Simulation summary

ordered Cr3Ga0.5Al0.5 [Pm-3] by DFT (r2SCAN) (remark: The state that began with all its spins parallel has lost its moments, and lies 179 meV per spin above this order in r2SCAN, which is far less than parallel spins do in the model. So its spins don't follow the model, and none of these values can be relied on) → mean spins with what they induce (Cr) 3.16 μB
MnAgSeF2 [P4/mmm] by DFT (r2SCAN) → mean spins with what they induce (Mn) 4.39 μB
CsMnHP3O10 [C2] by r2SCAN+U → mean spins with what they induce (Mn) 4 μB
FrK2CrO4 [I-42m] by r2SCAN+U → mean spins with what they induce (Cr) 1 μB
MnRb2Br4 [I4/mmm] by r2SCAN+U+rVV10 → mean spins with what they induce (Mn) 5 μB
AlVIr2 [P4/mmm] by DFT (r2SCAN) → mean spins with what they induce (V) 0.73 μB
AuNiAgO4 [Imma] by DFT (r2SCAN) → mean spins with what they induce (Ni) 1.63 μB
CrInCl6 [C2] by r2SCAN+U+rVV10 → mean spins with what they induce (Cr) 3 μB